Simulation summary

- Ta4NbW [C2/m], ε_biax = -0.8% in the (010) plane: r²SCAN distance from niobium to the furthest atom in its first coordination sphere 2.829 Å, lattice strain Δd/d0 of the (010) planes 0.811 %